Calculated properties

hexagonal Ca-Pd-Ga compound CaPd3Ga2 in P6/mmm, no. 191 was studied in DFT-r2SCAN, where its mass per unit volume equals 7.76 g/cm^3, its atomisation energy per atom equals 4.15 eV atom⁻¹ and its DOS at EF equals 0.205 per eV per atom.

rhombohedral ZnBaOTe in R3m, no. 160 was studied in DFT-r2SCAN, where its mass per unit volume equals 5.53 g/cm^3, its decomposition energy (negative if stable) equals 34 meV/atom and its atomisation energy per atom equals 4.00 eV atom⁻¹.

Within r²SCAN linear response, rhombohedral TiCl2 (titanium chloride) in R-3m, no. 166 (transition: Néel) is found to have a linear-response Curie–Weiss temperature ΘCW of -275 K.

Within DFT-PBE, tetragonal Al2InN2Sb in I-4m2, no. 119 is found to have a volume of 17.6 Å^3/atom.

(HF)(NOF3) in P21 was studied in the Bethe-Salpeter equation for an X-ray absorption spectrum (on r²SCAN's bands), where its σ_abs at the first N K-edge XAS peak (BSE) equals 17.445 Mb.

Within DFT-PBE, tetragonal Sr2ZnReO6 (strontium zinc rhenium oxide) in I4/m, no. 87 is found to have a mass per unit volume of 6.81 g/cm^3, a decomposition energy (negative if stable) of 39 meV/atom, an atomisation energy per atom of 5.25 eV atom⁻¹ and a DOS at EF of 0.47 per eV per atom.

trigonal Tm2KPS2 in P-3m1, no. 164 was studied in DFT-r2SCAN (remark: 4f levels left out), where its computed E_gap equals 1.11 eV.

Within DFT (LDA), cubic HgF2 (under 1.5 GPa) is found to have a computed E_gap of 0.63 eV.

Within DFT-PBEsol, Au2TlPb3 in P-4m2 is found to have an Allen–Dynes logarithmic average frequency of 5.0 meV, a clean-limit London penetration depth of 39 nm, a clean-limit coherence length of 314 nm, a superconducting gap variation over the Fermi surface of 9 % and a product λ⟨ω²⟩ of EPC constant and mean square phonon frequency of 35 meV².

Within DFT-r2SCAN, monoclinic Na2FeTiO4 (sodium iron titanium oxide) in P2/m, no. 10 is found to have a mass per unit volume of 4.16 g/cm^3, a decomposition energy (negative if stable) of 63 meV/atom and an atomisation energy per atom of 5.16 eV atom⁻¹.

Within DFT-PBE, rhombohedral Zr5Ta3C8 (zirconium tantalum carbide) in R-3m, no. 166 is found to have a mass per unit volume of 9.27 g/cm^3, an atomisation energy per atom of 8.19 eV atom⁻¹ and a DOS at EF of 0.28 per eV per atom.

hexagonal Th-Pt-Au compound ThPtAu in P-6m2, no. 187 was studied in DFT-r2SCAN, where its magnetization M equals 0.00 μB/atom.